Simulation summary

| compound | space group | method | CIELAB lightness L* | color coordinate a* | CIE 1976 b* coordinate | CIE 1976 a,b chroma |
|---|---|---|---|---|---|---|
| monoclinic intermetallic LaGa₂Al₃ | C2/m | DFT (r2SCAN) | 85 | 1 | 0.00 | 1 |
| tetragonal intermetallic Ca₂PdZn₇ | P4̄m2 | DFT (r2SCAN) | 92 | -1 | 10 | 10 |
| tetragonal europium iron phosphide (EuFe₂P₂) | I4/mmm | DFT (r2SCAN) | 77 | -3 | 9 | 9 |
| tetragonal intermetallic Y₂MgPt₄Al₃ | P4̄m2 | DFT (r2SCAN) | 80 | -3 | 21 | 22 |
| hexagonal lanthanum tin phosphide (La₁₀Sn₃P₃) | P6̄2m | DFT (r2SCAN) | 72 | 3 | 1 | 3 |
| Sr2RhPt3Sb4 | P-4m2 | DFT (r2SCAN) | 73 | -2 | 9 | 9 |
| Ta3WMo2 | P4/mmm | DFT (r2SCAN) | 76 | 3 | 1 | 4 |
| rhombohedral intermetallic Hf₂AgZn₁₆ | R3m | DFT (r2SCAN) | 79 | 1 | 0.00 | 1 |
| cubic intermetallic VW₂Mo | Fm3̄m | DFT (r2SCAN) | 80 | 1 | 2 | 2 |
| orthorhombic copper indium titanium sulfide (CuInTiS₄) | Imma | DFT (r2SCAN) | 57 | 10 | -3 | 10 |
| hexagonal AuV₄SiC₂ | P6̄m2 | DFT (r2SCAN) | 78 | 5 | 4 | 6 |
| monoclinic silver lead bromide (AgPbBr₄) | P2₁/c | r2SCAN+rVV10 | 36 | 4 | -3 | 5 |